Computed values

| crystal | space group | functional | result |
|---|---|---|---|
| CoWAs2 | No. 194 | LDA | unit cell volume (Z = 2) 115.0 Å³ |
| silver metaphosphate (AgPO3) | No. 148 | LDA | cell volume (hexagonal axes, Z = 6) 305.2 Å³ |
| Si3Sb4 | No. 227 | LDA | cell volume (Z = 8) 1413 Å³; volume per atom 25.22 Å³ |
| YLuZr6Cu4 | No. 107 | HSEsol | unit cell volume 475.5 Å³; number of atoms in the cell 24 |
| molybdenum(VI) oxide (MoO3) | No. 113 | PBE0 | conventional cell volume (Z = 4) 225.0 Å³ |
| GeH4 | I41/a | r2SCAN+D4 | conventional cell volume 289.6 Å³; number of formula units Z 4 |
| YMgAu2 | No. 225 | PBE | cell volume V (16 atoms) 335.0 Å³; volume per atom 20.94 Å³ |
| ordered Hg0.25Mg0.75S0.25Te0.75 | No. 38 | PBEsol | unit-cell volume 493.2 Å³; number of atoms in the cell 16; volume per atom 30.82 Å³ |
| Sn3O5 | No. 71 | r2SCAN+rVV10 | volume of the unit cell (16 atoms) 196.2 Å³; volume per atom 12.26 Å³ |
| Rb2CdGeTe4 | No. 121 | HSE06 | volume of the unit cell 588.1 Å³; number of formula units Z 2 |
| BaSrRu2O6 | I-42m | MACE-MPA-0 (machine-learned potential) | volume of the conventional unit cell 260.2 Å³; number of atoms in the cell 20 |
| Ga6AlAs4Te4 | No. 216 | r2SCAN+rVV10 | volume of the conventional unit cell (60 atoms) 1570 Å³ |